Calculated properties

| Compound | Symmetry | Functional | Remark | Magnetic moment per formula unit [μB] |
|---|---|---|---|---|
| Nd3SbTe2 | Immm, orthorhombic | r2SCAN+rVV10 | 4f moments left out | 0.00 |
| manganese cobalt rhodium antimonide (MnCoRhSb) | F-43m, cubic | r²SCAN | - | 6.0 |
| K2Mn(SO4)F3 | Pbcn, orthorhombic | r2SCAN+U | - | 0.00 |
| Heusler Co2FeSi | - | r²SCAN | - | 5.99 |
| cesium neptunium chloride (Cs2NpCl6) | Fm-3m, cubic | LDA+U | another spin order may be lower | 3.00 |
| CeRuAsO | P4/nmm, tetragonal | GGA-PBEsol | - | 0.63 |
| Co-Pd-Cu-In compound CoPdCu2In | P3m1, trigonal | mBEEF | not the ground state | 1.91 |
| barium niobium oxide (Ba4Nb2O9) | Cm, monoclinic | r²SCAN | - | 0.00 |